First-principles data

With r²SCAN+rVV10, we obtain for AsCd₃Cl₃ in Pm, monoclinic a cell volume of 204.3 Å³ and a number of atoms in the cell of 7.

With WC, we obtain for Br₆Na₂PbSr in R3, rhombohedral a cell volume (hexagonal axes, Z = 3) of 1000 Å³ and a volume per atom of 33.35 Å³.